Computed values

| crystal | space group | theory | remark | result |
|---|---|---|---|---|
| Y₅Ce₃N₈ | R-3m | r2SCAN meta-GGA | - | cell volume (hexagonal axes) 733.9 Å³; number of atoms in the cell 48; volume per atom 15.29 Å³ |
| CaCu₂SiTe₄ | I-42m | SCAN+rVV10 | - | cell volume (16 atoms) 462.1 Å³; volume per atom 28.88 Å³ |
| Rh₅Ti | Cmmm | HSE06 hybrid DFT | - | volume of the conventional unit cell 164.4 Å³; number of formula units Z 2 |
| Ga₁₀RuLa₂ | I4/mmm | SOGGA | - | unit cell volume (Z = 2) 488.8 Å³; volume per atom 18.80 Å³ |
| AlGa₂SbAs₂ | P3m1 | GGA-PBEsol | - | cell volume (Z = 1) 150.0 Å³ |
| defect chalcopyrite Ga₂ZnS₄ | - | GGA-PBE | - | volume of the conventional unit cell (Z = 2) 303.0 Å³ |
| Ti2Ta3V3 | Immm | GGA-PBEsol | - | unit-cell volume 249.8 Å³; number of atoms in the cell 16 |
| Sn₂F₃I | Cmcm | DFT-LDA | - | cell volume V 499.1 Å³; number of formula units Z 4 |
| In₂PBi | R3m | PET-OMat-S (machine-learned potential) | - | unit cell volume (hexagonal axes, 12 atoms) 395.9 Å³ |
| KYCoBr6 | C2 | r2SCAN+U+rVV10 | - | volume of the unit cell (18 atoms) 586.8 Å³; volume per atom 32.60 Å³ |
| Mo₆Ta₂Ti | P-31m | EAM (force field) | - | volume of the unit cell 146.6 Å³; number of formula units Z 1; volume per atom 16.29 Å³ |
| Fe₂O₃ | Cmc2₁ | r2SCAN+U | - | unit-cell volume 318.2 Å³; number of formula units Z 4 |
| ZnAu₂GeS₄ | I-42m | SG4 | - | unit cell volume 329.8 Å³; number of formula units Z 2; volume per atom 20.61 Å³ |
| MgNaAsO₄ | I-4 | DFT-LDA | - | volume of the unit cell 204.8 Å³; number of atoms in the cell 14; volume per atom 14.63 Å³ |
| VFe2ScN | P4/mmm | HSE06 hybrid DFT | doubtful | cell volume 64.69 Å³; number of atoms in the cell 5 |
| Ga₂Rh₄CoFe | P4/mmm | r2SCAN meta-GGA | - | cell volume (8 atoms) 105.9 Å³; volume per atom 13.24 Å³ |